Formula & Space group & Functional & ω$_{p}$ [eV] & rms electron group velocity at E$_{F}$ [×10⁵ m/s] & λ × ρ$_{0}$ [×10⁻¹⁶ Ω m²] & ω$_{p}$,min [eV] & max. plasma freq. [eV] & ρ × λ (best axis) [×10⁻¹⁶ Ω m²] \\
\hline
Ca2Ni7ZnAs3 & I-4m2 & r2SCAN meta-GGA & 2.90 & 2.92 & 18.7 & 1.00 & 3.49 & 13.0 \\
Sc-Ru-Pt-In compound Sc$_{4}$Ru$_{2}$PtIn & R-3m & r2SCAN meta-GGA & 3.58 & 5.48 & 22.2 & 3.38 & 3.67 & 21.2 \\
Ca4CuGa & I422 & r2SCAN meta-GGA & 3.53 & 4.11 & 18.1 & 3.00 & 4.41 & 14.8 \\
LaPd4Cu & P-6m2 & r2SCAN meta-GGA & 3.73 & 4.74 & 17.9 & 3.59 & 4.00 & 17.1 \\
Sc-In compound ScIn$_{2}$ & I4$_{1}$/amd & r2SCAN meta-GGA & 3.34 & 4.12 & 19.7 & 2.32 & 3.74 & 15.7 \\
Hf-Nb-Au compound HfNbAu$_{6}$ & C2/m & r2SCAN meta-GGA & 4.06 & 4.60 & 14.8 & 3.90 & 4.23 & 13.8 \\
Co-Pt compound CoPt$_{3}$ & Imm2 & r2SCAN meta-GGA & 5.71 & 4.31 & 7.96 & 5.14 & 6.71 & 5.66 \\
Ca-Mg-Pd compound CaMg$_{5}$Pd$_{2}$ & Immm & r2SCAN meta-GGA & 5.77 & 7.58 & 12.2 & 5.48 & 5.91 & 11.7 \\
Y-Mg-Al compound Y$_{2}$MgAl$_{2}$ & Cmmm & r2SCAN meta-GGA & 3.77 & 4.28 & 16.0 & 3.40 & 4.25 & 13.6 \\
Ti-Ni-Cu compound Ti$_{2}$Ni$_{4}$Cu$_{3}$ & P-3m1 & r2SCAN meta-GGA & 3.13 & 3.28 & 17.9 & 2.50 & 3.40 & 15.4 \\
scandium cobalt carbide Sc$_{2}$Co$_{17}$C$_{2}$ & C2/m & r2SCAN meta-GGA & 2.66 & 1.89 & 16.6 & 2.45 & 2.96 & 14.0 \\
Hf-Ir-Al compound HfIrAl & Pnma & r2SCAN meta-GGA & 3.45 & 4.32 & 19.0 & 2.81 & 3.75 & 16.6 \\
Zr-Ir-Zn compound Zr$_{2}$Ir$_{4}$Zn$_{3}$ & C2/m & r2SCAN meta-GGA & 3.37 & 4.24 & 20.1 & 3.04 & 3.67 & 17.4 \\
zirconium manganese boride ZrMn$_{11}$B & P1 & r2SCAN meta-GGA & 0.85 & 1.07 & 78.3 & 0.59 & 1.12 & 48.0 \\
Zr-Cu-In compound ZrCu$_{6}$In$_{6}$ & Immm & r2SCAN meta-GGA & 4.69 & 7.88 & 18.6 & 4.49 & 4.97 & 16.5 \\
HfVCAs & P63mc & r2SCAN meta-GGA & 2.40 & 4.16 & 38.2 & 2.39 & 2.41 & 36.9 \\